Calculated properties

r²SCAN gives the Hf-Ti-Rh compound Hf5TiRh4 (space group P4/mmm) a volume of the conventional unit cell of 176.2 Å³ and a number of formula units Z of 1.
r²SCAN gives ThMnAsN (space group P4/nmm) a volume of the conventional unit cell (Z = 2) of 152.2 Å³ and a volume per atom of 19.02 Å³.
r2SCAN+rVV10 gives RbAg2AsS4 (space group I222) a volume of the conventional unit cell of 384.5 Å³ and a number of atoms in the cell of 16.
HSE predicts that LiCaZnAlO4 (space group I-4) has a volume of the conventional unit cell of 183.0 Å³ and a number of formula units Z of 2.
r²SCAN gives Y4N2STeSe (space group P1) a volume of the conventional unit cell (Z = 1) of 208.9 Å³ and a volume per atom of 23.21 Å³.
r2SCAN+U predicts that Tl2CuNiCl6 (thallium copper nickel chloride) (space group I4/mmm) has a volume of the conventional unit cell (Z = 2) of 466.0 Å³.
r²SCAN predicts that V2OH4 (space group C2/m) has a volume of the conventional unit cell (14 atoms) of 97.62 Å³.
PET-OMat-S (machine-learned potential) predicts that GaAl2BN4 (space group Pm) has a volume of the conventional unit cell of 77.60 Å³, a number of atoms in the cell of 8 and a volume per atom of 9.700 Å³.
PET-OMat-S (machine-learned potential) predicts that Lu2Rh2Sb (space group Immm) has a volume of the conventional unit cell of 204.4 Å³ and a number of formula units Z of 2.
MACE-MPA-0 (machine-learned potential) predicts that IrCo3Si4 (iridium cobalt silicide) (space group R3) has a volume of the conventional unit cell (hexagonal axes, Z = 3) of 275.2 Å³ and a volume per atom of 11.47 Å³.
PET-OMAD-S (machine-learned potential) gives Sn3PbTe4 (tin lead telluride) (space group Pm-3m) a volume of the conventional unit cell (Z = 1) of 253.2 Å³ and a volume per atom of 31.65 Å³.
N12-SX predicts that the Ru-Al compound RuAl2 (space group Fddd) has a volume of the conventional unit cell of 327.9 Å³ and a number of atoms in the cell of 24.
r²SCAN predicts that the Sc-Hf-Ir compound ScHf5Ir6 (space group Immm) has a volume of the conventional unit cell (24 atoms) of 413.3 Å³ and a volume per atom of 17.22 Å³.
r²SCAN gives In5SnSb3Te (space group P1) a volume of the conventional unit cell (10 atoms) of 358.1 Å³.
GGA-PBEsol predicts that the Zr-Pt-Zn compound ZrPtZn (space group P-62m) has a volume of the conventional unit cell of 152.9 Å³ and a number of atoms in the cell of 9.
r²SCAN gives CuNbTe2 (copper niobium telluride) (space group P21/m) a volume of the conventional unit cell of 181.4 Å³ and a number of atoms in the cell of 8.
GGA-PBE gives K6MgTe4 (space group P63mc) a volume of the conventional unit cell (22 atoms) of 911.1 Å³.
r²SCAN gives BaSr3Mg2As4 (barium strontium magnesium arsenide) (space group Cm) a volume of the conventional unit cell of 598.1 Å³ and a number of atoms in the cell of 20.
r²SCAN predicts that Na6(XeO6)(O2) (space group R-3) has a volume of the conventional unit cell (hexagonal axes) of 612.9 Å³ and a number of formula units Z of 3.
Stillinger-Weber (force field) predicts that Cd4SeTe3 (space group Cm) has a volume of the conventional unit cell of 517.3 Å³, a number of formula units Z of 2 and a volume per atom of 32.33 Å³.
DFT-LDA gives the Ca-Pt-In compound CaPtIn5 (space group P4/mmm) a volume of the conventional unit cell of 156.6 Å³, a number of atoms in the cell of 7 and a volume per atom of 22.38 Å³.
r²SCAN predicts that Zr4NiPtGe2Si2 (space group Cm) has a volume of the conventional unit cell (20 atoms) of 339.1 Å³ and a volume per atom of 16.95 Å³.
r²SCAN predicts that Sr2Ni5Si3 (strontium nickel silicide) (space group P-3m1) has a volume of the conventional unit cell (20 atoms) of 335.2 Å³.
GGA-PBE predicts that ScAlN2 (scandium aluminum nitride) (space group Pmmn) has a volume of the conventional unit cell of 80.51 Å³, a number of formula units Z of 2 and a volume per atom of 10.06 Å³.
GGA-PBEsol gives the Ta-W-Mo compound TaWMo2 (space group Fm-3m) a volume of the conventional unit cell of 254.0 Å³ and a number of atoms in the cell of 16.
MACE-MPA-0+D3(BJ) (machine-learned potential) predicts that orthorhombic perovskite calcium titanate has a volume of the conventional unit cell (20 atoms) of 224.3 Å³.
GGA-PBEsol predicts that SrB2SiO6 (space group R-3) has a volume of the conventional unit cell (hexagonal axes) of 304.4 Å³ and a number of formula units Z of 3.
GGA-PBEsol predicts that the Zr-Ni-In compound Zr3NiIn2 (space group P-3m1) has a volume of the conventional unit cell of 118.6 Å³ and a number of formula units Z of 1.
r²SCAN gives the Ag-In compound Ag3In5 (space group Pmmm) a volume of the conventional unit cell (Z = 1) of 175.2 Å³ and a volume per atom of 21.90 Å³.
HSE gives the Ta-Ru-Ni-Al compound TaRuNiAl (space group F-43m) a volume of the conventional unit cell (16 atoms) of 222.5 Å³ and a volume per atom of 13.91 Å³.
GGA-PBEsol predicts that Cd4Sn3S7 (cadmium tin sulfide) (space group Imm2) has a volume of the conventional unit cell of 598.3 Å³ and a number of atoms in the cell of 28.
SevenNet-l3i5 (machine-learned potential) gives Ba2AsVN4 (space group P4mm) a volume of the conventional unit cell of 129.9 Å³ and a number of formula units Z of 1.